La3In2Al (P-3m1); r²SCAN; electrons per atom (filled shells, La 5d) 2.2; band centre from the Fermi level (filled shells, La 5d) -1.78 eV; electrons per atom (filled shells, La 4f) 0.1; band centre from the Fermi level (filled shells, La 4f) -1.00 eV; electrons per atom (filled shells, In 5s) 1.2; band centre from the Fermi level (filled shells, In 5s) -5.39 eV
ScCuV2O7 (C2); PET-OMat-S+D3(BJ) (machine-learned potential); shear modulus (Hill average) 30.44 GPa; Young's modulus (Hill average) 82.59 GPa; Poisson's ratio (Hill average) 0.357; longitudinal speed of sound in a polycrystal 6.033 km/s; transverse speed of sound in a polycrystal 2.848 km/s; elastic Debye temperature 406.1 K
δ-lanthanum metaborate(011) surface; r²SCAN; surface energy 1.1 J/m2
amorphous Hf56Y34Ta10 oxide; r2SCAN+rVV10 (remark: a learned potential made the glass); Cahill-Pohl minimum thermal conductivity at 300 K 0.89 W/(m K); Cahill-Pohl minimum thermal conductivity at high temperature 0.99 W/(m K); longitudinal speed of sound 4.84 km/s; transverse speed of sound 2.46 km/s
tetragonal potassium tetrafluoroaluminate (001) on an indium monoselenide (0001) (P6_3/mmc) substrate; r2SCAN+rVV10; work of separation 0.141 J/m²; shortest distance across 3.58 Å; interface dipole -0.131 eV
Zn2P2Se6 (R-3), at 300 K; r2SCAN+rVV10; frequency below which heat is carried in 100 nm grains (50%) 36 cm-1; frequency below which heat is carried in 100 nm grains (90%) 139 cm-1
MgCdSeS (R3m); r2SCAN and r2SCAN+rVV10 (remark: signs depend on the cell's orientation); Pockels coefficient (r33) 1.78 pm/V; Pockels coefficient (r22) -1.62 pm/V; Pockels coefficient (r13) -0.87 pm/V; Pockels coefficient (r51) -0.68 pm/V
MgSnBi2 (I-42d); r2SCAN+rVV10; field gradient Vzz (Mg) 0.18 ×10²¹ V/m²; field gradient's asymmetry (Mg) 0.00; quadrupole coupling size (Mg) 0.863 MHz; highest NQR line (Mg) 0.259 MHz; field gradient Vzz (Sn) 1.02 ×10²¹ V/m²; field gradient's asymmetry (Sn) 0.00
FeAl2Se3S (P1); r²SCAN; field gradient Vzz (Fe) 13.5 ×10²¹ V/m²; field gradient's asymmetry (Fe) 0.95; field gradient Vzz (S) -6.96 ×10²¹ V/m²; field gradient's asymmetry (S) 0.50; quadrupole coupling size (S) 11.7 MHz; highest NQR line (S) 6.08 MHz
C8H24Br3N4O4Pd (C2); r2SCAN+rVV10; interband ε2 (3 eV) 1.3; interband ε2 (5 eV) 1.0
Si2GeSn (P-3m1), Ge-site As, 1 of 8 replaced; r²SCAN; lattice constant a 4.099 Å; lattice constant c 13.35 Å; mean distance from the doped site to its 4 nearest neighbours 2.501 Å; change in volume per atom 0.350 %
InSe2 (C2/m); r2SCAN+rVV10 and r2SCAN; strongest infrared line 154 cm-1; strongest infrared line's intensity 232 km/mol; total infrared intensity 532 km/mol; highest polar longitudinal frequency 215 cm-1